Simulation summary

formula	space group	theory	Drude plasma frequency [eV]	RMS Fermi velocity [×10⁵ m/s]	interconnect figure of merit ρλ [×10⁻¹⁶ Ω m²]	lowest plasma frequency ωp [eV]	largest principal plasma frequency [eV]	product of bulk resistivity and mean free path (ρ0λ) along the optimal axis [×10⁻¹⁶ Ω m²]
Cr₂CoIr	I4/mmm, #139	r2SCAN	3.79	2.68	10.1	2.53	4.29	8.00
ScTe₅	Cm, #8	r2SCAN+rVV10	3.01	6.81	37.7	1.17	4.11	19.5
Ba₃Sr₃AgIn₂	P6̄2m, #189	r2SCAN	1.81	2.69	46.8	1.38	2.45	29.2
CrPt2Au	P4/mmm	r2SCAN	5.09	5.35	11.3	4.83	5.21	10.9
Pt₈Ga₂Sb	C2/m, #12	r2SCAN	4.36	5.03	14.6	4.03	4.88	12.3
Ca₃Au₃In	Pnma, #62	r2SCAN	3.11	4.55	24.9	2.08	4.22	14.0
Ba3Pd2As4	C2/m	r2SCAN+rVV10	2.39	3.94	38.7	1.23	3.03	26.0
CrFe₅	Cmmm, #65	r2SCAN	3.99	3.62	12.4	3.44	4.45	10.7
Pd₃Au₃InAl₂	P6̄2m, #189	r2SCAN	5.44	9.04	15.9	5.29	5.73	13.3
Y₆SiP₂Se₃	C2/m, #12	r2SCAN	4.06	7.27	22.6	3.59	4.31	20.0
Hf₂CuB₂	Cmmm, #65	r2SCAN	4.48	5.28	13.6	4.11	5.10	10.6
CaMg₂Ni	Cmcm, #63	r2SCAN	4.86	5.55	12.5	4.18	5.70	9.34
Y₄Pt	I4/m, #87	r2SCAN	2.40	3.35	30.5	1.76	3.32	17.7
Ba3Zn2Sn3	Cmcm	r2SCAN	1.82	2.86	49.3	1.09	2.60	26.8
Y₂Au₂Ga₃	C2/m, #12	r2SCAN	4.08	6.40	19.9	3.59	4.61	16.0
Sc4GeSiN	Cmcm	r2SCAN	2.16	2.14	25.5	1.96	2.26	23.1
Ni₃Sb₂	Ibam, #72	r2SCAN	3.81	4.57	17.1	3.55	4.12	15.4
Li₃Au₃Zn₂	Immm, #71	r2SCAN	6.67	10.4	12.4	6.14	7.13	11.3
ScZrCo2	P4/mmm	r2SCAN	4.44	5.58	14.3	4.41	4.49	14.3
BaSr₂Mg₂Ga₂	R3̄m, #166	r2SCAN	1.98	3.27	45.5	1.73	2.10	40.7
HfTi2Sn	Cmcm	r2SCAN	2.52	3.13	26.5	2.17	2.83	19.4
YPtP	P63/mmc	r2SCAN	3.48	5.30	22.6	3.43	3.51	19.6
BaMg₃Zn₂	C2/m, #12	r2SCAN	3.95	5.05	17.8	2.58	4.84	12.0
Nb4Ga2CN	P-3m1	r2SCAN	3.52	4.58	20.3	1.52	4.17	14.7
Ag₂SnBi	Pbcm, #57	r2SCAN+rVV10	5.69	9.08	14.7	5.40	6.07	13.3
BaCrPdAs₂	I4̄m2, #119	r2SCAN	2.46	2.94	26.2	0.55	2.98	17.8
La₂Au₃InGe₄	P4̄m2, #115	r2SCAN	3.09	5.18	30.1	2.09	3.48	24.6
Ho₇Rh₃	P6₃mc, #186	r2SCAN	1.07	1.50	69.5	0.99	1.20	57.9
PaNp₂O₆	Immm, #71	r2SCAN+U	1.19	1.65	58.9	0.02	1.96	21.4
NbV2Au2	I4/mmm	r2SCAN	3.27	3.41	16.7	2.76	3.49	14.3
LaNi₂Al	P6₃/mmc, #194	r2SCAN	4.45	4.35	11.7	3.53	4.84	10.3
La₅Ga₂Si	I4/mcm, #140	r2SCAN	1.83	2.16	34.5	1.78	1.94	31.8